First-principles data

ScGaF6 (R-3) by PET-MAD-S 1.6 (machine-learned potential) → minimum optical phonon frequency ω_min at the Γ point (imaginary modes negative) 102.0 cm⁻¹
La₃Mg₃AuIn₂ (P6̄2m, no. 189) by r2SCAN → elastic shear modulus 22.7 GPa, elastic modulus 59.4 GPa, Poisson ratio 0.31, crystallographic density Dx 6.11 g/cm³, bulk modulus of elasticity 50.7 GPa, universal elastic anisotropy index 1.5